DFT results

crystal & symmetry & case & theory & result \\
\hline
InAsS4 & I-4 & electrons & HSE06 + spin-orbit coupling & Seebeck coefficient α for a doping density of 1e+18/cm³ at room temperature -465 μV/K; Seebeck coefficient α for a doping density of 1e+19/cm³ at room temperature -271 μV/K; Seebeck coefficient α for a doping density of 1e+20/cm³ at room temperature -104 μV/K; Seebeck coefficient α for a doping density of 1e+21/cm³ at room temperature -32 μV/K \\
GeHf$_5$Sn$_2$Zr & Amm2 & -2.4% [010] uniaxial strain & r²SCAN & theoretical VBM–CBM gap 0.00 eV \\
GaNa$_3$Se$_3$ & P2$_1$/c & - & r²SCAN+rVV10 & bulk modulus K 25 GPa \\
As$_2$InLaO$_8$ & I$\bar{4}$ & - & r²SCAN & vib. free energy (50 K) 70 meV atom⁻¹; vib. free energy (100 K) 69 meV atom⁻¹; vib. free energy (200 K) 59 meV atom⁻¹; vib. free energy (298 K) 42 meV atom⁻¹; vib. free energy (600 K) -45 meV atom⁻¹; vib. free energy (1000 K) -215 meV atom⁻¹ \\